Hg2CuTeO6 (C2/m)
functional: r2SCAN+U
E above hull: 50 meV atom⁻¹
crystallographic density Dx: 9.23 g/cc
spin-orbit-corrected formation energy per atom: -0.792 eV atom⁻¹